Simulation summary

compound  space group  case  method  remark  result
Ag2SeF6  P4_2/mnm  silver vacancy (V(Ag))  r2SCAN with HSE06 band edges  further charges may be stable; By its imaginary polar vibration the perfect crystal would distort at 0 K, and these numbers are for the undistorted form; Its formation energy is below zero at every Fermi level, so either the crystal takes up this defect in bulk, or a competing phase that would limit it isn't listed  zero phonon line (electron capture at charge 0) 2.04 eV; classical barrier to nonradiative capture (electron capture at charge 0) 0.21 eV; emission peak if radiative (electron capture at charge 0) 0.95 eV; emission width at 300 K (electron capture at charge 0) 0.64 eV
Pd3Cu2In2  R-3m  -  r2SCAN+SOC  -  density of states within about 0.2 eV of the Fermi level 0.341 states/eV per atom
Mg2IrAg2  I4/mmm  -  r²SCAN  -  plasma energy 6.2 eV; root mean square Fermi speed 0.93 ×10⁶ m/s; states of both spins at Fermi level 0.28 per eV per atom; electron phonon coupling lambda 0.21; transport electron phonon coupling 0.21; phonon energy below which half of the transport coupling lies 11 meV
CuAu-type NiPt  -  applied [001]–[100] shear of +4.5%  r²SCAN  -  mean distance to the nearest neighbour 2.580 Å; shortest distance from Ni to its first shell of neighbours 2.580 Å; longest distance from Ni to its first shell of neighbours 2.707 Å
orthorhombic KGdF4  -  -  r²SCAN  -  mean Bader basin volume (K) 18.0 Å³; mean Bader basin volume (Gd) 13.5 Å³; mean Bader basin volume (F) 13.7 Å³
tetragonal MgF2(110) deposited on TiO2(110) [P4_2/mnm]  -  -  r2SCAN+rVV10 with HSE06 band edges  -  valence offset (film less substrate) -2.97 eV; conduction offset (film less substrate) 3.29 eV
RaCu3O4  Cmmm  -  r²SCAN  -  energy above hull 1 meV/atom; cohesive energy 4.32 eV/atom; density 6.31 g/cm³; formation energy with spin-orbit coupling -1.259 eV/atom
Bi1.25Fe0.75S3  Pnma  random alloy  r2SCAN+rVV10  The cell didn't keep the structure that is given, since its atoms moved up to 1.2 Å from their sites and it was strained by 20%, so its values are those of a distorted form  mixing energy 84.1 meV/atom; interaction parameter 0.897 eV per shared site; density 5.35 g/cm³; volume above Vegard's law 12.7 %